{"compound": "KScNpCl6", "space_group": "C2/c", "method": "r²SCAN+U", "mean Bader basin volume (K) [Å³]": 22.3, "mean Bader basin volume (Sc) [Å³]": 11.5, "mean Bader basin volume (Np) [Å³]": 22.1, "mean Bader basin volume (Cl) [Å³]": 34.9}
{"compound": "ordered PbS0.5Se0.5", "space_group": "R-3m, #166", "method": "DFT (LDA)", "remark": "doubtful: it includes the strain energy of another functional's geometry", "energy of formation [eV/atom]": -0.5}
{"compound": "Ir2 Sb2 Sc1 Ta1", "space_group": "I-42d, #122", "method": "r²SCAN with the gap of HSE06, with independent particles", "film's extinction coefficient k at 365 nm": 2.62, "film's refractive index n at 365 nm": 4.84}
{"compound": "B2 Mn2 Rh1", "space_group": "Cmmm, #65", "method": "r²SCAN-L", "calculated band gap [eV]": 0.0}
{"compound": "Al2 Mg2 Se3 Te2", "space_group": "P-3m1, #164", "method": "r²SCAN+rVV10", "density [g/cm³]": 4.22, "energy above competing phases [meV/atom]": 3, "cohesive energy [eV/atom]": 3.73}
{"compound": "GeSb2Se4", "space_group": "R3m", "method": "HSE06 + SOC", "undoped Seebeck coefficient (300 K) [μV/K]": 30, "undoped Seebeck coefficient (600 K) [μV/K]": 32, "undoped Seebeck coefficient (900 K) [μV/K]": 2}
{"compound": "C1 Mg1 Ni3", "space_group": "Pm-3m, #221", "system": "neutral C vacancy, C-rich", "method": "DFT (r2SCAN)", "defect formation energy [eV]": -0.3}
{"compound": "Pd1 S3 Si1", "space_group": "C2/m, #12", "method": "hybrid DFT (HSE06)", "calculated band gap [eV]": 2.3}